First-principles data

Mg5Au4Zn (space group P4/mmm) by r²SCAN -> volume of the conventional unit cell 174.6 Å³, number of atoms in the cell 10
TiCu (space group R-3m) by r²SCAN -> conventional cell volume (hexagonal axes, Z = 3) 85.33 Å³, volume per atom 14.22 Å³
Sc4Ga2O (space group I4/mmm) by r²SCAN -> volume of the unit cell 258.6 Å³, number of formula units Z 2
MgCdGe2P4 (space group I-4) by r²SCAN -> unit cell volume 355.3 Å³, number of formula units Z 2
Ti3MoPt (space group Cmcm) by PBEsol -> unit-cell volume 303.9 Å³, number of formula units Z 4, volume per atom 15.19 Å³
SrCdSn2O6 (space group R3) by PBEsol -> unit-cell volume (hexagonal axes) 415.4 Å³, number of formula units Z 3
rhombohedral elemental antimony (space group R-3m) by PBE -> cell volume (hexagonal axes) 192.7 Å³, number of atoms in the cell 6
MgZn3Se4 (space group P-43m) by PBEsol -> conventional cell volume 186.5 Å³, number of atoms in the cell 8
BaCu2Al3 (space group P6/mmm) by PBEsol -> volume of the conventional unit cell (6 atoms) 112.3 Å³
NaAgXeO2 (space group P21/c) by r²SCAN -> unit cell volume 951.6 Å³, number of formula units Z 8
wurtzite HgS (space group P63mc) by AM05 -> unit-cell volume (4 atoms) 104.1 Å³
ScTaGe (space group I4/mmm) by r²SCAN -> unit cell volume 226.9 Å³, number of formula units Z 4
2H-MoTe2 (space group P63/mmc) by rVV10 -> cell volume V (Z = 2) 159.4 Å³
FeCo4Pd (space group P3m1) by PBEsol -> volume of the conventional unit cell 68.21 Å³, number of atoms in the cell 6
Zr6RuS (space group P-1) by r²SCAN -> volume of the unit cell (Z = 1) 168.5 Å³
AlGa3N4 (space group Pm) by GFN1-xTB (tight binding) -> conventional cell volume 102.5 Å³, number of formula units Z 1